Q: What does DFT-r2SCAN give for Cs2AgScF6 (space group Fm-3m, no. 225)?
A: The conventional cell volume is 722.4 Å³ and the number of atoms in the cell is 40.

Task: estimate the DFT-r2SCAN result for LaFeC2 (space group P4_1, no. 76).
Answer: conventional cell volume 223.5 Å³ and number of formula units Z 4